Sr₂Fe₄CP₃ (space group Amm2) was studied in DFT (r2SCAN), where its average partial charge on strontium by Bader partitioning equals 1.42 e, its average partial charge on iron by Bader partitioning equals 0.51 e, its average partial charge on carbon by Bader partitioning equals -1.36 e and its average partial charge on phosphorus by Bader partitioning equals -1.17 e.